Simulation summary

* hexagonal Y2Os2I (yttrium osmium iodide) (P-6m2), face: (0 0 1): r²SCAN, with faces that PET-OMat relaxed and DFT didn't formation energy ΔEf of a 5 nm nanocrystal, based on slabs optimized with a machine-learning force field alone -0.503 eV/atom